CdSbP (space group No. 160) was studied in DFT-PBEsol, where its conventional cell volume (hexagonal axes, 9 atoms) equals 204.3 Å³.
ordered Hf0.5Zr0.5TiCrRu (space group No. 115) was studied in SevenNet-l3i5 (machine-learned potential), where its conventional cell volume equals 127.2 Å³, its number of atoms in the cell equals 8 and its volume per atom equals 15.90 Å³.
Zr3S5Se (space group No. 146) was studied in rVV10, where its conventional cell volume (hexagonal axes, Z = 3) equals 638.2 Å³ and its volume per atom equals 23.64 Å³.
wurtzite-stannite copper cadmium germanium selenide was studied in DFT-r2SCAN, where its conventional cell volume equals 369.6 Å³ and its number of formula units Z equals 2.
Within DFT-r2SCAN, Ni2Rh2IrPt2 (space group No. 12) is found to have a conventional cell volume (14 atoms) of 189.8 Å³.
Within DFT-HSE06, Ba6IrO (space group No. 162) is found to have a conventional cell volume (Z = 1) of 387.8 Å³.
Y3CuAs2O2 (space group No. 12) was studied in r2SCAN+rVV10, where its conventional cell volume (32 atoms) equals 588.2 Å³.
Sc3Rh3Fe2CoCd3 (space group No. 44) was studied in HSE12s (remark: doubtful: it relaxed to a cell whose proportions differ from the given one's by over 8%), where its conventional cell volume (Z = 2) equals 408.2 Å³.
YNbO3 (space group Pma2) was studied in DFT-r2SCAN, where its conventional cell volume (20 atoms) equals 254.4 Å³ and its volume per atom equals 12.72 Å³.
LiSiAsTe (space group No. 29) was studied in r2SCAN+rVV10, where its conventional cell volume (16 atoms) equals 395.7 Å³ and its volume per atom equals 24.73 Å³.
Cr2S3 (space group Pbcn) was studied in r2SCAN+rVV10, where its conventional cell volume equals 329.0 Å³ and its number of atoms in the cell equals 20.
Y2RuIr3Ga4 (space group P-4m2) was studied in DFT-r2SCAN, where its conventional cell volume (Z = 1) equals 180.4 Å³ and its volume per atom equals 18.04 Å³.